Simulation summary

When rhombohedral Cd3Zn4S6Se in R3m, No. 160 is calculated with r2SCAN, the conventional cell volume (hexagonal axes, 42 atoms) is 941.9 Å³.

We ran r2SCAN on orthorhombic CaMg2ZnF8 in Cmmm, No. 65 and found that its unit cell volume (Z = 2) is 292.8 Å³.

We ran SevenNet-l3i5 (machine-learned potential) on monoclinic Al3V3N8 in Pm, No. 6 and found that its volume of the unit cell is 173.1 Å³ and its number of formula units Z is 1.

We ran SevenNet-l3i5 (machine-learned potential) on AlB2-type calcium disilicide and found that its unit cell volume (3 atoms) is 62.37 Å³.

When tetragonal KCuBi2O2Se2 in P-4m2, No. 115 is calculated with PBEsol, the unit cell volume (8 atoms) is 156.8 Å³ and the volume per atom is 19.59 Å³.

When rhombohedral CaC6 in R-3m, No. 166 is calculated with PBEsol, the volume of the unit cell (hexagonal axes, Z = 3) is 215.6 Å³.

When rhombohedral PbGe(BO3)2 in R-3, No. 148 is calculated with r2SCAN, the unit cell volume (hexagonal axes, Z = 3) is 331.8 Å³ and the volume per atom is 11.06 Å³.

We ran PET-OMat-S (machine-learned potential) on trigonal Ba2Ni3 in P-3m1, No. 164 and found that its unit cell volume is 142.4 Å³ and its number of formula units Z is 1.

When orthorhombic VMoO4F3 in Cmc2_1, No. 36 is calculated with r2SCAN+rVV10, the cell volume V (36 atoms) is 459.4 Å³.

We ran PET-MAD-S 1.6 (machine-learned potential) on monoclinic Rb2PbCd2S4 in C2/m, No. 12 and found that its volume of the unit cell (18 atoms) is 516.7 Å³ and its volume per atom is 28.70 Å³.

When orthorhombic BaCa3Te4 in Cmmm, No. 65 is calculated with r2SCAN, the cell volume is 565.9 Å³ and the number of formula units Z is 2.

When Ni2GeTe in P3m1 is calculated with r2SCAN, the unit-cell volume (Z = 8) is 529.9 Å³.

When monoclinic SrAg3Ga2 in C2/m, No. 12 is calculated with PBEsol, the cell volume V is 496.9 Å³ and the number of formula units Z is 4.

We ran PBE on orthorhombic TiWCu2 in Pmm2, No. 25 and found that its cell volume (4 atoms) is 57.57 Å³.

We ran LDA on pyrite-type ruthenium(IV) sulfide and found that its unit cell volume is 170.9 Å³, its number of atoms in the cell is 12 and its volume per atom is 14.24 Å³.

When monoclinic Sb4TeSe5 in Cm, No. 8 is calculated with rVV10, the unit-cell volume is 585.0 Å³ and the number of formula units Z is 2.

When cubic ZnCu in Fd-3m, No. 227 is calculated with r2SCAN+SOC, the unit cell volume (Z = 16) is 399.8 Å³ and the volume per atom is 12.49 Å³.

When rhombohedral CsNa2InCl6 in R3, No. 146 is calculated with HSE06, the cell volume V (hexagonal axes) is 888.9 Å³, the number of atoms in the cell is 30 and the volume per atom is 29.63 Å³.

When hexagonal SiSn in P6_3/mmc, No. 194 is calculated with GFN1-xTB (tight binding) (remark: doubtful: it relaxed to a cell whose proportions differ from the given one's by over 8%), the unit cell volume is 75.39 Å³ and the number of atoms in the cell is 4.

When triclinic HfZrMoO6 in P1, No. 1 is calculated with SevenNet-l3i5 (machine-learned potential), the volume of the unit cell (Z = 1) is 104.8 Å³.

We ran r2SCAN on tetragonal WMoGe4 in P4/mmm, No. 123 and found that its conventional cell volume is 90.29 Å³, its number of formula units Z is 1 and its volume per atom is 15.05 Å³.

We ran MACE-MPA-0 (machine-learned potential) on L12 Pt3Fe in Pm-3m (remark: not the ground state) and found that its unit-cell volume is 59.82 Å³ and its number of atoms in the cell is 4.

When Cd2V2O7 in C2/m is calculated with PBE, the unit-cell volume is 323.3 Å³ and the number of formula units Z is 2.

We ran WC on trigonal GaAl2Bi3 in P3m1, No. 156 and found that its cell volume is 390.5 Å³ and its number of atoms in the cell is 12.

When AlGaP2 in Pmn21 is calculated with r2SCAN+D3(BJ), the cell volume V is 169.4 Å³, the number of formula units Z is 2 and the volume per atom is 21.17 Å³.

When CaPb4Se5 in I4/m is calculated with PBEsol, the unit cell volume (Z = 2) is 558.9 Å³.

We ran r2SCAN on rhombohedral Mg2InCr3S8 in R-3m, No. 166 and found that its cell volume (hexagonal axes) is 829.1 Å³, its number of formula units Z is 3 and its volume per atom is 19.74 Å³.

We ran r2SCAN+U on SrCo2SbF8 in P-1 and found that its conventional cell volume (Z = 1) is 165.7 Å³.

We ran r2SCAN on monoclinic V6Ni20ZnGa in P2_1/m, No. 11 and found that its cell volume V is 616.6 Å³, its number of atoms in the cell is 56 and its volume per atom is 11.01 Å³.

We ran r2SCAN+rVV10 on tetragonal PaSbTe in P4/nmm, No. 129 and found that its cell volume (Z = 2) is 171.1 Å³ and its volume per atom is 28.52 Å³.

We ran PET-OMat-S (machine-learned potential) on orthorhombic PdFe8Pt in Cmmm, No. 65 and found that its conventional cell volume is 253.7 Å³ and its number of atoms in the cell is 20.

We ran PET-OMat-S (machine-learned potential) on tetragonal MnGaGe in P4/nmm, No. 129 and found that its volume of the conventional unit cell (Z = 2) is 90.91 Å³ and its volume per atom is 15.15 Å³.